According to DFT (r2SCAN), Sb at the Zn position (3-fold site) in monoclinic CdZnSiO4 (space group Cm, No. 8) (1 in 4) has a substitution energy E_sub of 2.14 eV.
According to DFT (r2SCAN), Ti substituting for In in YInO3 (space group P63cm) (1 in 6) has a substitution energy E_sub of -3.20 eV.
At the PET-OMat-S (machine-learned potential) level, Ni at the Rh position in cubic TaMn4Rh (space group F-43m, No. 216) (1 in 4) shows a substitution energy E_sub of 0.63 eV.
According to r²SCAN+rVV10, vanadium at the Ti position in tetragonal TiPd6In (space group P4/mmm, No. 123) (1 in 4) has a substitution energy E_sub of 1.68 eV.
At the hybrid DFT (HSE06) level, W at the Nb position in tetragonal NbAu2 (space group I4/mmm, No. 139) (1 in 9) shows a substitution energy E_sub of 1.27 eV.
At the DFT (PBEsol) level, Ga substituting for Mg in MgMoN2 (space group P63/mmc) (1 in 8) shows a substitution energy E_sub of 3.15 eV.
According to DFT (r2SCAN), Sn substituting for Si (6-fold site) in SrAu3Si2 (space group P-1) (1 in 8) has a substitution energy E_sub of -0.23 eV.
At the PET-OMat-S (machine-learned potential) level, In at the Ga position in monoclinic BaMnGa2Ge (space group P2/m, No. 10) (1 in 12) shows a substitution energy E_sub of 0.43 eV.
At the hybrid DFT (HSE06) level, Tl at the Al position in monoclinic Pt4Pd3Al (space group C2/m, No. 12) (1 in 4) (remark: doubtful: it includes the strain energy of another functional's geometry) shows a substitution energy E_sub of 2.84 eV.
According to DFT (PBEsol), Si substituting for Bi (9-fold site) in Ba10Bi4O3 (space group I4/mmm) (1 in 8) has a substitution energy E_sub of 1.46 eV.
At the hybrid DFT (HSE06) level, Ag at the Sn position in 2H-SnS2 (1 in 9) (remark: doubtful: it includes the strain energy of another functional's geometry) shows a substitution energy E_sub of 3.60 eV.
At the DFT (r2SCAN) level, Pb substituting for In (site 1 of 3) in Ag3In2GaSe6 (space group C2) (1 in 4) shows a substitution energy E_sub of 1.26 eV.
At the DFT (r2SCAN) level, Ga at the In position in Ti2InN MAX phase (1 in 8) shows a substitution energy E_sub of -0.32 eV.
At the rVV10 level, Na at the Mg position in B4 MgSe (1 in 18) (remark: doubtful: it includes the strain energy of another functional's geometry) shows a substitution energy E_sub of 2.11 eV.
According to hybrid DFT (HSE06), As substituting for Sn (8-fold site) in La2Rh4AgSn3 (space group C222) (1 in 9) has a substitution energy E_sub of -0.35 eV.
At the DFT (r2SCAN) level, Pt at the Pd position (site 1 of 4) in tetragonal Fe2CoPd9 (space group P4/mmm, No. 123) (1 in 36) shows a substitution energy E_sub of -0.18 eV.
At the PET-OMat-S (machine-learned potential) level, Fe at the Mn position in tetragonal La2MnPt4Si3 (space group P-4m2, No. 115) (1 in 4) (remark: not the ground state) shows a substitution energy E_sub of 0.14 eV.
At the SOGGA level, Ti at the Sn position in trigonal IrSn (space group P-3m1, No. 164) (1 in 18) (remark: doubtful: it includes the strain energy of another functional's geometry) shows a substitution energy E_sub of 0.07 eV.
At the r²SCAN+rVV10 level, Ga at the Cr position in rhombohedral MgCrO3 (space group R-3, No. 148) (1 in 8) (remark: doubtful: it includes the strain energy of another functional's geometry) shows a substitution energy E_sub of 0.82 eV.
According to DFT (PBEsol), Sb substituting for Te (site 1 of 2) in SrSn2Te3 (space group C2/m) (1 in 15) (remark: doubtful) has a substitution energy E_sub of 1.34 eV.
According to DFT (PBEsol), Zr at the W position in cubic NbWMn4 (space group F-43m, No. 216) (1 in 4) has a substitution energy E_sub of -0.12 eV.
At the BLYP+D3 level, As at the P position (site 5 of 5) in monoclinic Ba2P7Br (space group P21/m, No. 11) (1 in 28) (remark: doubtful: it includes the strain energy of another functional's geometry) shows a substitution energy E_sub of 0.28 eV.
At the DFT (r2SCAN) level, Sn substituting for Ga in Ba3Ga2Ge2 (space group Immm) (1 in 10) shows a substitution energy E_sub of -0.04 eV.
At the hybrid DFT (HSE06) level, Co substituting for Rh in RhAs3 (space group Im-3) (1 in 8) shows a substitution energy E_sub of 1.39 eV.
At the rev-vdW-DF2 level, Pd at the Pt position in rhombohedral La6Ir2PtNi (space group R3, No. 146) (1 in 4) (remark: doubtful: it includes the strain energy of another functional's geometry) shows a substitution energy E_sub of 0.66 eV.
At the optB86b-vdW level, Y substituting for Nb in 1T-NbSe2 (space group P-3m1) (1 in 9) (remark: doubtful: it includes the strain energy of another functional's geometry) shows a substitution energy E_sub of -1.28 eV.
At the DFT (PBEsol) level, Si at the Cd position in Sr2PbO4-type Cd2SnO4 (1 in 8) shows a substitution energy E_sub of -0.31 eV.
At the PET-MAD-S 1.6 (machine-learned potential) level, Si at the Al position in rhombohedral Nb2CuAl3 (space group R-3m, No. 166) (1 in 12) shows a substitution energy E_sub of 0.04 eV.
At the hybrid DFT (HSE06) level, Mg substituting for Au in Au2ZnAt4 (space group P-42m) (1 in 8) (remark: doubtful: it includes the strain energy of another functional's geometry) shows a substitution energy E_sub of -0.85 eV.
At the r²SCAN+D3(BJ) level, I at the Te position in hexagonal HfZrCTe (space group P63mc, No. 186) (1 in 8) (remark: doubtful) shows a substitution energy E_sub of 0.87 eV.
At the rev-vdW-DF2 level, Sn substituting for Sb in Sr4Bi2Sb (space group I-42d) (1 in 4) (remark: doubtful: it includes the strain energy of another functional's geometry) shows a substitution energy E_sub of 1.23 eV.
At the SevenNet-0 (machine-learned potential) level, Y at the Sr position in trigonal Sr3Pt (space group P312, No. 149) (1 in 18) shows a substitution energy E_sub of 0.47 eV.